crystal, symmetry, case, method, remark, result
Cs₂ZnCl₄, Pnma, -, r2SCAN+rVV10, -, rms vibrational amplitude of Cs in the a direction at 298 K 0.164 Å; √⟨u_b²⟩ of Cs at 298 K 0.179 Å; root-mean-square displacement of cesium along the c axis at 298 K 0.201 Å; rms vibrational amplitude of Zn in the a direction at 298 K 0.147 Å; √⟨u_b²⟩ of Zn at 298 K 0.150 Å; root-mean-square displacement of zinc along the c axis at 298 K 0.148 Å
CoPSe, Pbca, -, r²SCAN, -, electric field gradient Vzz at Se 15.6 ×10²¹ V/m²; quadrupole asymmetry parameter for selenium 0.27
YPu₄O₁₀, I4/m, -, r2SCAN+U, -, Pu–O nearest-neighbor distance 2.30 Å; Y–O nearest-neighbor distance 2.36 Å
Ti₂MnIn, P4/mmm, -, MACE-MPA-0 (machine-learned potential), doubtful: it relaxed to a cell whose proportions differ from the given one's by over 8%, lowest optical-branch frequency at the BZ center (negative for an imaginary mode) 73.59 1/cm
LiNbCoAl, P4/nmm, -, MS0, -, density of states within about 0.4 eV of the Fermi energy 0.651 states/eV per atom
CsYSe₂, P-3m1, -, HSE06, -, calculated VBM–CBM gap 2.84 eV
Ta₅Nb₄Pt, P4/mmm, -, r²SCAN, -, calculated Eg (with SOC) 0.00 eV
CaAlPO, Pmc2₁, -, r²SCAN, -, electric field gradient Vzz at Ca -2.95 ×10²¹ V/m²; quadrupole asymmetry parameter for calcium 0.26; modulus of the calcium nuclear quadrupole coupling e²Qq/h 2.92 MHz; highest-frequency Ca NQR line 0.621 MHz; electric field gradient Vzz at Al 1.73 ×10²¹ V/m²; quadrupole asymmetry parameter for aluminum 0.13
CaIn₆Ga₂, C2/m, -, r²SCAN, -, unscreened Drude plasma frequency ħω_p 6.07 eV; minimum Drude plasma frequency over polarization directions 4.64 eV; ħω of the lowest plasmon 11.55 eV; Q_LSP (−ε′/ε″) at 633 nm 1.4; solar absorptance of an opaque sample 17 %; T_vis of a 10 nm film 15 %
CsOH·2H₂O, Pca2₁, -, r²SCAN, -, "b-axis hole mass mh,b 25 m0"
RbPtH₂Cl₈, P-1, -, HSE06, -, max. abs. magnetic moment per Cl atom (within atomic spheres) 0.34 μ_B
glassy In₁₈.₆Ge₉.₅Si₈.₄O₆₃.₆, -, -, r2SCAN+rVV10, a learned potential made the glass; this method failed its lab check; its conductivities tend to be low, "thermal conductivity (Allen-Feldman, 100 K) 0.378 W/(m·K); thermal conductivity (Allen-Feldman, 150 K) 0.478 W/(m·K); thermal conductivity (Allen-Feldman, 200 K) 0.542 W/(m·K); thermal conductivity (Allen-Feldman, 250 K) 0.585 W/(m·K); thermal conductivity (Allen-Feldman, 400 K) 0.655 W/(m·K); thermal conductivity (Allen-Feldman, 500 K) 0.677 W/(m·K)"
Sr₂AgSb, Fm-3m, -, r2SCAN+rVV10, -, ΔEf -0.80 eV per atom
Nb₅Mo₃, P4/mmm, -, r²SCAN, -, volume 17.0 A^3/atom
Co₂Pt, Immm, -, GGA-PBEsol, -, "ρph(300 K) along the most conductive axis 3.37 uOhm cm; mean spin polarisation of the phonon-limited current 83 %; abs(mean current spin polarization), e–ph scattering only 83 %; maximum current spin polarization in any direction (electron–phonon scattering only) 84 %"
YPSe₂S₂, P-1, -, r2SCAN+rVV10, -, ΔEf -1.09 eV per atom
KZn(CO₃)F, P-6c2, negative charge carriers (e⁻), r2SCAN with spin–orbit coupling, -, (S²σ/τ)_max at T = 300 K 3.2 ×10¹⁰ W/(m K² s); (S²σ/τ)_max at T = 600 K 8.9 ×10¹⁰ W/(m K² s); (S²σ/τ)_max at T = 900 K 16 ×10¹⁰ W/(m K² s)
Mg₂AgGa₂, C2/m, -, r²SCAN, -, 4d orbital population per Ag atom (occupied states) 9.8; occupied Ag 4d band centre relative to EF -5.65 eV; 4s orbital population per Ga atom (occupied states) 1.4; occupied Ga 4s band centre relative to EF -6.52 eV; 4p orbital population per Ga atom (occupied states) 3.0; occupied Ga 4p band centre relative to EF -3.03 eV
Mg₂Al₂Se₅, P-3m1, -, ensemble Monte Carlo (on r2SCAN's valleys corrected by HSE06), -, "percentage fall in electron velocity from its maximum on doubling the field 11 %; electron vd,max 1.41 10⁷ cm/s; E-field to attain 90% of max. electron velocity 48 kV/cm; Monte Carlo electron mobility along the field 400 cm²/(V s); ensemble-averaged electron energy at a field strength of 100 kV/cm 0.218 eV; electron ⟨v⟩ over the first 50 nm travelled at F = 100 kV/cm 1.70 10⁷ cm/s"
HfSc₂PdCu₂Zn₃, Amm2, "+1.5% biaxial strain in the (001) plane, other dimensions held", GGA-PBEsol, -, density of states within about 0.2 eV of the Fermi energy 0.769 states/eV per atom; E_strain 5.258 meV atom⁻¹; average in-plane stress (tensile positive) 3.454 GPa
MgMn₂F₆, P4₂/mnm, -, r2SCAN+U shifted to the HSE06 gap, -, n⊥c (λ = 589 nm) 1.46; refractive index along the c axis at 589 nm 1.48
Ag₃HfBr₂F₆, C2/m, -, r²SCAN, -, Drude plasma frequency 1.07 eV; rms band velocity at the Fermi level 1.53 ×10⁵ m/s; electrical resistivity times electron MFP 72.3 ×10⁻¹⁶ Ω m²; lowest free-carrier plasma energy 0.70 eV; maximum plasma energy ħω_p 1.37 eV; figure of merit ρλ along the optimal transport axis 46.9 ×10⁻¹⁶ Ω m²
CsRbK₂CdAs₂, R3m, -, MACE-MPA-0 (machine-learned potential), -, Voigt–Reuss–Hill shear modulus 5.16 GPa; E_Hill 13.62 GPa; single-crystal elastic constant C11 20.57 GPa; single-crystal elastic constant C12 7.23 GPa; single-crystal elastic constant C13 8.91 GPa; single-crystal elastic constant C33 22.35 GPa
rutile SnO₂, P4₂/mnm, F_O-N_O complex, HSE06, F_O–N_O(+6) can rearrange into a lower defect; F_O–N_O(+6) may not be converged; the host may rearrange around F_O–N_O(+6); shallow levels aren't counted, most positive stable charge state 6 e